DFT results

At the DFT (PBEsol) level, delafossite AgInO$_{2}$ [R$\bar{3}$m] (+1.2% biaxial strain parallel to (0001)) (remark: doubtful: the gap is so narrow that the bands may be inverted) shows a hole mass (harmonic mean over directions) of 1.420 m_e.